Q: What does band alignment (HSE06, as a correction to r²SCAN+rVV10) give for a (100) slab of cubic Ca4O19Ta6 (space group I23) (remark: about 1.0 eV less on a face of like energy)?
A: The lower of the electron and hole barriers from rutile TiO2 at the HSE06 level is 0.28 eV and the energy barrier for hole transfer from rutile-phase TiO2 calculated with HSE06 is 0.28 eV.